Computed values

r2SCAN+rVV10 run on Im-3m Mo(100) on Fm-3m BaO(100), fit 2 finished: shortest interfacial contact distance = 2.10 Å, interface dipole potential step ΔV = 3.07 eV
r2SCAN+rVV10 run on R3m RbIO3(11-20) on R3c BiAlO3(11-20) finished: shortest interfacial contact distance = 1.93 Å
r2SCAN+rVV10 run on rhombohedral Sr3P2O8(0001) with a tetragonal Mo5Si3(101) overlayer finished: shortest interfacial contact distance = 2.22 Å, interface dipole potential step ΔV = 3.28 eV
r2SCAN+rVV10 run on double perovskite Ca3WO6(10-1) with a tetragonal MoO2(100) overlayer finished: shortest interfacial contact distance = 1.79 Å, interface dipole potential step ΔV = 2.35 eV
r2SCAN+rVV10 run on C2/m CuAl(10-1) on R-3c IrF3(0001) finished: shortest interfacial contact distance = 1.73 Å, interface dipole potential step ΔV = -1.23 eV
r2SCAN+rVV10 run on tetragonal AlInP2(100) [zincblende (110)] with a tetragonal CoPt(001) overlayer, fit 2 finished: shortest interfacial contact distance = 2.22 Å, interface dipole potential step ΔV = -0.328 eV
r2SCAN+rVV10 run on Fd-3m NdPt2(100) on P4/nmm WO3(001) finished: shortest interfacial contact distance = 2.33 Å, interface dipole potential step ΔV = -3.25 eV
r2SCAN+rVV10 run on monoclinic Ta2O5(110) with an orthorhombic W2C(010) overlayer finished: shortest interfacial contact distance = 2.00 Å, interface dipole potential step ΔV = 1.11 eV